At the r2SCAN meta-GGA level, the (104) surface of CoCu3Al4 [P4/mmm] (ending in CoCu3Al4 over CoCu3Al4) shows an on-site magnetic moment μ of the outermost Co atoms of 0.99 μB.

At the r2SCAN+U level, the (10-10) surface of Na2UF6 [P-3, trigonal] (terminated by half a plane of Na, with 2 F beneath) shows an on-site magnetic moment μ of the outermost U atoms of 1.63 μB.

According to r2SCAN meta-GGA, the (110) surface of Ti8Al [I4/mmm, tetragonal] (terminated by 3 Ti, with Ti2Al beneath) has an on-site magnetic moment μ of the outermost Ti atoms of 0.68 μB.